Computed values

Formula & Symmetry & Method & Result \\
\hline
hexagonal HfZr₂MoN₄ & #187 & LDA & volume of the unit cell (Z = 1) 87.60 Å³ \\
monoclinic MgMn₂Rh₂P₄ & #11 & r2SCAN+rVV10 & volume of the unit cell (Z = 2) 258.3 Å³; volume per atom 14.35 Å³ \\
monoclinic PdRhRu₁₂ & #10 & r2SCAN & unit-cell volume 191.1 Å³; number of formula units Z 1 \\
monoclinic K₁₅BaO(CN₂)₇(OH) & #8 & r2SCAN+rVV10 & unit cell volume (80 atoms) 1400 Å³ \\